Calculated properties

crystal  space group  case  theory  remark  result
Al2AsSb  Pmn21  -  DFT (PBEsol)  -  bulk modulus B 62 GPa
Al5Cu2NiRu6  P4mm  substitutional Fe impurity at the Ru site (Fe_Ru) (site 3 of 6), 16.7% Fe  r2SCAN meta-GGA  -  largest single-site spin moment (m_max) 2.374 μ_B
NiPtSbO6  P42nm  -  r2SCAN+U  -  principal component of the electric field gradient at the nickel site 0.12 ×10²¹ V/m²; EFG asymmetry parameter η at the Ni site 0.97; Ni quadrupolar coupling constant C_Q (absolute value) 0.465 MHz; highest nuclear quadrupole resonance frequency of nickel 0.267 MHz; principal component of the electric field gradient at the antimony site 5.58 ×10²¹ V/m²; EFG asymmetry parameter η at the Sb site 0.37
Al2Mn  Cmmm  -  r2SCAN meta-GGA  -  occupation n_3d per Mn atom 5.8; barycentre of the filled part of the Mn 3d band referenced to the Fermi energy -2.78 eV; occupation n_3p per Al atom 2.4; barycentre of the filled part of the Al 3p band referenced to the Fermi energy -4.29 eV
Co3CrS4  P-43m  +1% biaxial strain in the (001) plane  r2SCAN meta-GGA  -  volume per atom 16.6 Å3/atom
SrWON2  P1  W vacancy, site 1a at 0.64 0.62 0.11  r2SCAN with HSE06 band edges  further charges may be stable  emission FWHM at room temperature for hole capture in charge state -2 0.34 eV
Cs2SeTe2Tl2  C2/m  -  HSE06 hybrid DFT  -  computed energy band gap 0.00 eV
Rb3MnF7  P4/mbm  -  r2SCAN+U  -  magnetic moment on the manganese atom 2.50 μ_B